DFT results

Compound & Symmetry & Functional & Remark & Alloy formation enthalpy from the P4/mmm parent compounds Cs$_3$Au$_2$I and Cs$_3$Ag$_2$I [meV/atom] \\
\hline
tetragonal AuAgCs$_3$I & #139 & DFT-HSE06 & doubtful: it includes the strain energy of another functional's geometry & 3.495 \\